When CaMnSi (calcium manganese silicide) in P4/nmm is calculated with PBEsol, the unit cell volume (6 atoms) is 114.7 Å³ and the volume per atom is 19.12 Å³.

When RbMoBr4 in P4/mmm is calculated with r2SCAN+U+rVV10, the unit cell volume (6 atoms) is 227.3 Å³.

We ran r2SCAN+SOC on NbIrCu4 in F-43m and found that its unit cell volume (24 atoms) is 303.2 Å³.

We ran PET-OMat-S (machine-learned potential) on intermetallic CoPtNi in P3m1 and found that its unit cell volume is 38.29 Å³ and its number of formula units Z is 1.

When Mg7Li in P-6m2 is calculated with MACE-MPA-0 (machine-learned potential), the unit cell volume is 179.0 Å³ and the number of formula units Z is 1.

We ran vdW-DF-cx on silicon monotelluride in Cmc2_1 and found that its unit cell volume (64 atoms) is 1748 Å³.

We ran r2SCAN on Ca3Al3SbSi2O14 in P321 and found that its unit cell volume is 273.9 Å³ and its number of formula units Z is 1.

We ran PBEsol on hemusite (Cu6SnMoS8) and found that its unit cell volume (Z = 4) is 1228 Å³.

When ScHfSn in P4/nmm is calculated with PBEsol, the unit cell volume (6 atoms) is 135.7 Å³.

When Zr2GeC MAX phase is calculated with HSE06, the unit cell volume (Z = 2) is 131.0 Å³ and the volume per atom is 16.37 Å³.

When ScNi6P4 (scandium nickel phosphide) in P-6m2 is calculated with r2SCAN, the unit cell volume (Z = 1) is 129.8 Å³ and the volume per atom is 11.80 Å³.

We ran r2SCAN on SrAg6P2 (strontium silver phosphide) in P4/mmm and found that its unit cell volume is 168.8 Å³, its number of atoms in the cell is 9 and its volume per atom is 18.76 Å³.

When Sr2UNiO6 (strontium uranium nickel oxide) in Fm-3m is calculated with PBEsol, the unit cell volume (40 atoms) is 532.7 Å³.

We ran LDA on ilmenite-type NiMnO3 and found that its unit cell volume (hexagonal axes, 30 atoms) is 260.8 Å³.

We ran r2SCAN on Ni6Cu3Sn2Sb in P-3m1 and found that its unit cell volume (Z = 1) is 155.6 Å³.

We ran r2SCAN+D3(BJ) on W2Ti2S7Se in P3m1 and found that its unit cell volume is 225.8 Å³ and its number of atoms in the cell is 12.